## MgRh on a β-Ga2O3 (001) substrate
r²SCAN results
γ_int: -0.82 J/m²

## Au on a Ga2AsSb (110) substrate
r²SCAN results
γ_int: 0.395 J/m²

## V3Ir on an AlGaSb2 (110) substrate
r²SCAN results
γ_int: 0.94 J/m²

## YZn on a Si (111) substrate
r²SCAN results
γ_int: -0.89 J/m²